Within DFT (r2SCAN), tetragonal Pa2Cs3O5F2 [I4/mmm] is found to have an energy of formation of -3.26 eV per atom.

Within DFT (r2SCAN), monoclinic CuPt14Ge [P2/m] is found to have a bulk modulus of 255 GPa.

A Ge_In center in orthorhombic In2GeS4 [Pnma] (4c (0.12, 0.25, 0.64)) was studied in hybrid DFT (HSE06), where its transition level above valence band (+1/-1) equals 0.85 eV and its transition level below conduction band (+1/-1) equals 0.45 eV.

cubic LaTlFr2Cl6 [Fm-3m] was studied in r²SCAN+rVV10, where its energy above hull equals 58 meV/atom, its density equals 4.33 g/cm³ and its formation energy with spin-orbit coupling equals -2.248 eV/atom.

A H_i center in orthorhombic ordered InAs0.75P0.25 [Pmm2] (optimal growth conditions for forming the defect) was studied in r²SCAN+rVV10 with HSE06 band edges, where its formation energy with Fermi level at valence band top (charge +1) equals 1.07 eV, its formation energy with Fermi level at valence band top (charge 0) equals 1.70 eV and its formation energy with Fermi level at valence band top (charge -1) equals 2.93 eV.

hexagonal Ti4GaN3 [P6_3/mmc] was studied in DFT (r2SCAN), where its energy of formation equals -1.65 eV per atom.

tetragonal Zn4Rh2Ni [I4/mmm] was studied in DFT (r2SCAN), where its shear modulus equals 72.3 GPa, its Young's modulus equals 188 GPa, its Poisson ratio equals 0.30, its density equals 8.83 g/cm³, its hydrostatic bulk modulus equals 155 GPa and its universal anisotropy index equals 0.81.

orthorhombic ordered Ba0.5Sr0.5Mg3 [Amm2] was studied in DFT (r2SCAN), where its volume equals 32.1 Å³ per atom.